DFT results

Task: estimate the r2SCAN result for tetragonal BaGa2Sn2 in I4/mmm (remark: metallic, and in good metals electrons carry most of the heat).
Answer: Pugh's ratio B/G 2.39, P-wave velocity V_P 3.42 km/s, transverse sound velocity 1.77 km/s, average speed of sound 1.98 km/s, Debye temp. 197 K and glass limit of κ_lat 0.43 W m⁻¹ K⁻¹

Task: estimate the r²SCAN+rVV10 result for InAl3Sb4 in P-43m.
Answer: Pugh's ratio B/G 1.86, P-wave velocity V_P 4.48 km/s, transverse sound velocity 2.51 km/s, average speed of sound 2.79 km/s, Debye temp. 266 K and glass limit of κ_lat 0.54 W m⁻¹ K⁻¹

Q: What does r2SCAN give for tetragonal Fe2Nd2O3Se2 in I4/mmm?
A: The Pugh's ratio B/G is 1.92, the P-wave velocity V_P is 4.79 km/s, the transverse sound velocity is 2.65 km/s, the average speed of sound is 2.96 km/s, the Debye temp. is 343 K and the glass limit of κ_lat is 0.86 W m⁻¹ K⁻¹.

Q: What does r2SCAN give for gamma-Ir2Zn11 (remark: metallic, and in good metals electrons carry most of the heat)?
A: The Pugh's ratio B/G is 2.31, the P-wave velocity V_P is 4.41 km/s, the transverse sound velocity is 2.31 km/s, the average speed of sound is 2.58 km/s, the Debye temp. is 318 K and the glass limit of κ_lat is 0.86 W m⁻¹ K⁻¹.